First-principles data

crystal  symmetry  theory  result
Mg2HgZnS4  No. 115  DFT (PBEsol)  unit cell volume 178.7 Å³; number of atoms in the cell 8
Ga2Al4N5As  P3m1  optPBE-vdW  unit cell volume 152.2 Å³; number of atoms in the cell 12
Ge2Al2Te5  No. 164  rev-vdW-DF2  unit-cell volume 245.1 Å³; number of atoms in the cell 9; volume per atom 27.24 Å³
chalcopyrite lithium indium telluride  -  DFT (PBE)  conventional cell volume 543.0 Å³; number of formula units Z 4
RbAgHgBr5  No. 15  r2SCAN+rVV10  unit cell volume 1056 Å³; number of atoms in the cell 32
NbCr8  I4/mmm  DFT (PBEsol)  unit cell volume (Z = 2) 213.7 Å³; volume per atom 11.87 Å³
Sc5Sb4S  No. 71  r2SCAN meta-GGA  conventional cell volume (Z = 2) 480.0 Å³
Bi12GeO20  No. 197  r2SCAN+rVV10  unit cell volume (66 atoms) 1034 Å³